Computed values

## BaMgAu$_2$Si$_2$ (No. 164)
r2SCAN results
enthalpy of formation: -0.5 eV per atom

## Lu5Mn2C7 (Cmmm)
PBE results
enthalpy of formation: -0.3 eV per atom

## LiZrNO (P-6m2)
LDA results
enthalpy of formation: -2.4 eV per atom

## C$_6$H$_{12}$N$_2$NiO$_6$ (No. 4)
r²SCAN+U+rVV10 results
enthalpy of formation: -0.6 eV per atom

## Sc$_4$Te$_3$ (No. 220)
r2SCAN results
enthalpy of formation: -1.1 eV per atom

## Mo3Al4B2 (P21/m)
r2SCAN results
enthalpy of formation: -0.3 eV per atom

## V$_4$Pd$_4$AgAu$_3$ (No. 5)
PET-OMat-S (machine-learned potential) results
enthalpy of formation: -0.1 eV per atom

## Rb$_2$MnFe(CN)$_6$ (No. 166)
r2SCAN results
enthalpy of formation: -0.2 eV per atom

## Cu2HgPbSe4 (I-42m)
r²SCAN+SOC results
enthalpy of formation: -0.3 eV per atom

## K2Al2SeS3 (Cm)
HSE06 results
enthalpy of formation: -1.2 eV per atom

## PrP (Fm-3m)
r²SCAN+rVV10 results
enthalpy of formation: -1.8 eV per atom

## SrAu2SiS4 (I222)
PBEsol results
enthalpy of formation: -0.8 eV per atom